| formula | symmetry | case | method | DOS within ~0.4 eV of E$_F$ [states/eV per atom] |
|---|---|---|---|---|
| CaCu$_6$As$_2$ | #123 | $\mathrm{Cu_{As}}^{0}$ defect, cell size N$_{atoms}$ = 36 | HSE06 | 0.217 |
| orthorhombic Cu$_2$GeSe$_3$ | #44 | $\mathrm{Cd_{Ge}}$ defect, 1 in every 5 substituted | HSE06 | 0.233 |
| LaRh$_2$Si$_2$N | #139 | $\mathrm{F_{N}}$ defect, 1 in every 5 substituted | HSE06 | 0.242 |
| Ta$_4$AlC$_3$ MAX phase | - | $\mathrm{Ge_{C}}$ defect (site 1 of 2), dopant: Ge, 4.17% | M11-L | 0.327 |